DFT results

Compound  Symmetry  Method  Convex hull distance ΔE_hull [meV atom⁻¹]  Cohesive energy [eV per atom]  D(E_F) [per eV per atom]  Sommerfeld parameter γ from the bare DOS at E_F [mJ/(mol K²)]  ρ_calc [g/cm³]  SOC-corrected formation energy [eV per atom]
Sc3IrGaAl2Ge2  Amm2  DFT-r2SCAN  0.0  5.04  0.27  5.67  6.33  -0.924